According to DFT-LDA, V3RuN (Pm-3m) has a unit cell volume of 56.69 Å³, a number of atoms in the cell of 5 and a volume per atom of 11.34 Å³.
According to r2SCAN+rVV10, Sc2Ge2Te5 (C2/m) has a cell volume (18 atoms) of 521.1 Å³ and a volume per atom of 28.95 Å³.
According to r²SCAN, Cu13Al3 (Amm2) has a unit cell volume of 382.7 Å³, a number of atoms in the cell of 32 and a volume per atom of 11.96 Å³.
At the r2SCAN+U level, FeMoO4 (P-421m) shows a unit-cell volume (12 atoms) of 130.6 Å³.
At the r2SCAN+rVV10 level, C4H4Cl4O3 (P21/c) shows a volume of the unit cell of 817.2 Å³ and a number of formula units Z of 4.
According to MACE-MPA-0 (machine-learned potential), La3ReO8 (Cmcm) has a unit cell volume (48 atoms) of 691.1 Å³ and a volume per atom of 14.40 Å³.
At the r²SCAN level, CsBaPdO3 (C2/m) shows a unit cell volume of 467.8 Å³ and a number of atoms in the cell of 24.
According to r²SCAN, Rh4Co6NiRu (P-1) (remark: doubtful) has a volume of the conventional unit cell (Z = 1) of 147.2 Å³.
At the HSE level, Pb2CdS3 (Cmcm) shows a volume of the conventional unit cell (24 atoms) of 592.6 Å³.
At the PBE+D3(BJ) level, Y2OSeTe (R3m) shows a conventional cell volume (hexagonal axes) of 336.0 Å³ and a number of formula units Z of 3.
According to r²SCAN, Hf5CN4 (I4/m) has a unit cell volume (20 atoms) of 233.5 Å³.
According to r2SCAN+rVV10, TlSr2BiS4 (Cmmm) has a unit cell volume of 430.2 Å³ and a number of atoms in the cell of 16.